Simulation summary

- SrLa7 (space group Immm): r²SCAN nearest neighbours (La–La) 3.61 Å, nearest neighbours (Sr–Sr) 3.80 Å
- TlIn2NpI6 (space group R3): r²SCAN+rVV10 nearest neighbours (Np–I) 3.10 Å, nearest neighbours (Tl–I) 3.41 Å, nearest neighbours (In–I) 3.42 Å
- Ca2Pd2Pt2P3 (space group I-4m2): r²SCAN nearest neighbours (Pt–P) 2.31 Å, nearest neighbours (Pd–P) 2.48 Å, nearest neighbours (Ca–P) 3.09 Å
- Cr5SnS8 (space group Cm): r²SCAN nearest neighbours (Cr–S) 2.34 Å, nearest neighbours (Sn–S) 2.72 Å
- C11H11NO4S (space group P-1): r²SCAN+rVV10 nearest neighbours (H–O) 1.03 Å, nearest neighbours (C–H) 1.08 Å, nearest neighbours (C–O) 1.26 Å, nearest neighbours (C–C) 1.39 Å, nearest neighbours (C–N) 1.43 Å, nearest neighbours (O–S) 1.44 Å
- Li3Pd2Sn (space group Fddd): r²SCAN nearest neighbours (Li–Pd) 2.74 Å, nearest neighbours (Pd–Sn) 2.74 Å
- niobium(IV) fluoride (NbF4) (space group I4/mmm): r²SCAN+rVV10 nearest neighbours (Nb–F) 1.87 Å
- Ba2Sr4Bi3O2 (space group I4/mmm): r²SCAN+rVV10 nearest neighbours (Ba–O) 2.56 Å, nearest neighbours (Sr–O) 2.58 Å, nearest neighbours (Sr–Bi) 3.41 Å
- Ba2Mg2P3 (space group C2/m): r²SCAN+rVV10 nearest neighbours (P–P) 2.27 Å, nearest neighbours (Mg–P) 2.53 Å, nearest neighbours (Ba–P) 3.22 Å
- Pt2ZnAl3 (space group Pmc21): r²SCAN nearest neighbours (Pt–Al) 2.50 Å, nearest neighbours (Zn–Al) 2.66 Å
- C18H12B2O4 (space group P21212): r²SCAN+rVV10 nearest neighbours (C–H) 1.08 Å, nearest neighbours (C–O) 1.37 Å, nearest neighbours (C–C) 1.38 Å, nearest neighbours (B–O) 1.39 Å
- Cu2SiTe4 (space group P-42m): r²SCAN+rVV10 nearest neighbours (Cu–Te) 2.52 Å, nearest neighbours (Si–Te) 2.53 Å